Computed values

According to MACE-MPA-0 (machine-learned potential), the (110) surface of CsK2Sb (space group Fm-3m) (6.0 Å film) has an E_surf of 0.15 J/m^2.
At the DFT (r2SCAN) level, Cu3AgAl2 (space group C2/c) shows an interband part of Im ε(ω) at a photon energy of 0.5 eV of 112, an interband part of Im ε(ω) at a photon energy of 0.75 eV of 69, an interband part of Im ε(ω) at a photon energy of 1 eV of 33, an interband part of Im ε(ω) at a photon energy of 1.25 eV of 15, an interband part of Im ε(ω) at a photon energy of 1.5 eV of 15 and an interband part of Im ε(ω) at a photon energy of 2 eV of 18.
At the r2SCAN with HSE06 band edges level, Li on the Cd site in rhombohedral Rb2Cd(SeO3)2 (space group #166) (remark: further charges may be stable) shows an unpaired electron number in the q = 0 state of 1 and an unpaired electron number in the q = -1 state of 0.00.
At the DFT (r2SCAN) level, orthorhombic YPdSi2 (space group #62) shows a bulk modulus B0 of 122 GPa.
According to PET-OMAD-S (machine-learned potential), Ag2MgSiS4 (space group Pmn21) has a volume per atom of 21.0 A^3/atom.
At the r2SCAN+U level, triclinic Cu2Fe3Sn(PO4)6 (space group #1) shows a copper 3d occupation number per atom of 9.2, a centroid of the occupied Cu 3d PDOS (E_VBM = 0) of -3.55 eV, an iron 3d occupation number per atom of 5.6, a centroid of the occupied Fe 3d PDOS (E_VBM = 0) of -5.60 eV, a tin 5s occupation number per atom of 0.6 and a centroid of the occupied Sn 5s PDOS (E_VBM = 0) of -8.45 eV.
When Xe (solid, Fm-3m) is measured, the exciton binding energy is 1 eV (Frenkel exciton, gap minus lowest exciton energy) and the refractive index is 1.49 (at 488 nm, 60 K). At the HSE06+BSE level, cubic Xe (space group #225) shows a binding energy Eb of the lowest-energy direct exciton of 1.585 eV, a spectral position of the lowest-energy bright exciton of 5.798 eV and a n(589 nm) with excitonic effects of 1.600.
At the DFT (r2SCAN) level, orthorhombic NbRu3P2 (space group #26) shows an interband part of Im ε(ω) at a photon energy of 3 eV of 23 and an interband part of Im ε(ω) at a photon energy of 5 eV of 13.
At the G0W0+BSE level, Ba2LaTaO6 (space group C2/m) (-2% biaxial strain in the (001) plane) (remark: doubtful) shows a binding energy Eb of the lowest-energy direct exciton of 0.629 eV and a n(589 nm) with excitonic effects of 2.154.
At the DFT (r2SCAN) level, hexagonal Rb2PdF6 (space group #186) shows a DOS effective mass md* of the conduction band of 23 m_0, an effective DOS Nc (T = 300 K) of 2.7e+21 cm⁻³, a gap to the next-higher conduction band of 0.00 eV, an effective mass of holes of 28 m_0, a density of states effective mass of holes of 38 m_0 and a valence-band effective DOS at room temperature of 6e+21 cm⁻³.
According to DFT (r2SCAN), orthorhombic Mg8AgAu2 (space group #71) has a volume per atom of 19.6 A^3/atom.
According to PET-MAD-S 1.6 (machine-learned potential), a neutral In interstitial in tetragonal Ca2Pt3InAl4 (space group #115) (30-atom simulation cell, with respect to the elemental phases) has a formation energy of 1.44 eV.
According to r2SCAN+rVV10, orthorhombic CsTmZnSe3 (space group #63) has an rms atomic displacement of cesium per Cartesian direction at 298 K of 0.145 Å, an rms atomic displacement of thulium per Cartesian direction at 298 K of 0.098 Å, an rms atomic displacement of zinc per Cartesian direction at 298 K of 0.114 Å and an rms atomic displacement of selenium per Cartesian direction at 298 K of 0.101 Å.
According to DFT (r2SCAN), rhombohedral Zr5Sn2C3 (space group #166) has a volume per atom of 17.1 A^3/atom.
According to DFT (r2SCAN), monoclinic AlVO4 (space group #12) has an electronic part of the relative permittivity (εel) of 4.71, an ε0 − ε∞ of 14.9, an optical index n of 2.17, a birefringence of 0.300, a sub-gap reflectivity R of 0.136 and an electronic polarizability volume of 8.41 Å³ per formula unit.
At the DFT (PBEsol) level, tetragonal YGa2AlN4 (space group #82) shows a total (electronic + ionic) dielectric constant of 11.6.